Calculated properties

BaCu₂P₂ [I4/mmm] by PBEsol -> ρ 5.88 g/cc, DOS at the Fermi level 0.49 per eV per atom
Ta3Co3Ge2Si [P-6] by SevenNet-l3i5 (machine-learned potential) -> formation energy -0.45 eV atom⁻¹
Ba3CdN [P63/mmc] by r²SCAN -> ρ 4.84 g/cc, decomposition energy (negative if stable) -8 meV per atom, cohesive energy (E_coh) 2.89 eV atom⁻¹, DOS at the Fermi level 0.30 per eV per atom
LuRu₂Sn [Fm3̄m] by PBEsol -> density of states N(E) averaged over approximately EF ± 0.2 eV 1.149 states/eV per atom, mean Fermi speed 2.704 10⁵ m/s, shear modulus (VRH average) 75.47 GPa, Young's modulus (Voigt–Reuss–Hill average) 198.1 GPa, c11 264.5 GPa, c12 131.3 GPa